Formula, Symmetry, Method, Result
ZnPd5Ti6, Cmmm, r²SCAN, mean Bader charge (Ti) 1.21 e; mean Bader charge (Pd) -1.32 e; mean Bader charge (Zn) -0.67 e
IrPt3S8, R-3m, r2SCAN+rVV10, mean Bader charge (Pt) 0.52 e; mean Bader charge (Ir) 0.66 e; mean Bader charge (S) -0.28 e
Pt3CoMn, Cmcm, r²SCAN, mean Bader charge (Mn) 1.02 e; mean Bader charge (Co) 0.55 e; mean Bader charge (Pt) -0.52 e
ZnPt4Ti2Mg, R-3m, r²SCAN, mean Bader charge (Mg) 1.62 e; mean Bader charge (Ti) 1.64 e; mean Bader charge (Pt) -1.36 e; mean Bader charge (Zn) 0.54 e
GaMg2SbO6, R3, r²SCAN, mean Bader charge (Mg) 1.76 e; mean Bader charge (Ga) 2.02 e; mean Bader charge (Sb) 3.03 e; mean Bader charge (O) -1.43 e
Rh2LaAs2, P4/nmm, r²SCAN, mean Bader charge (La) 1.60 e; mean Bader charge (Rh) -0.48 e; mean Bader charge (As) -0.32 e
Ga2Cu4Hf3, C2/m, r²SCAN, mean Bader charge (Hf) 1.53 e; mean Bader charge (Cu) -0.77 e; mean Bader charge (Ga) -0.75 e
MnSrN2, P21/c, r²SCAN, mean Bader charge (Sr) 1.52 e; mean Bader charge (Mn) 1.39 e; mean Bader charge (N) -1.45 e
V11Ru, Immm, r²SCAN, mean Bader charge (V) 0.17 e; mean Bader charge (Ru) -1.82 e
V5W7, C2/m, r²SCAN, mean Bader charge (V) 0.64 e; mean Bader charge (W) -0.46 e
Ga5Pd3Sr2, Ibam, r²SCAN, mean Bader charge (Sr) 1.38 e; mean Bader charge (Pd) -0.89 e; mean Bader charge (Ga) -0.02 e
β-uranyl sulphate, -, r²SCAN, mean Bader charge (U) 3.16 e; mean Bader charge (S) 4.14 e; mean Bader charge (O) -1.22 e
BaAg2Al2, P4/nmm, r²SCAN, mean Bader charge (Ba) 1.24 e; mean Bader charge (Ag) -1.33 e; mean Bader charge (Al) 0.71 e
SnPtEu, Pnma, r²SCAN, mean Bader charge (Eu) 1.35 e; mean Bader charge (Pt) -1.51 e; mean Bader charge (Sn) 0.16 e
Al4Ga2IrLa, P4/mmm, r²SCAN, mean Bader charge (La) 1.42 e; mean Bader charge (Ir) -4.69 e; mean Bader charge (Ga) -1.73 e; mean Bader charge (Al) 1.68 e
CH6BeBr3P, Pc, r2SCAN+rVV10, mean Bader charge (Be) 1.69 e; mean Bader charge (C) -0.77 e; mean Bader charge (P) 2.67 e; mean Bader charge (H) -0.19 e; mean Bader charge (Br) -0.82 e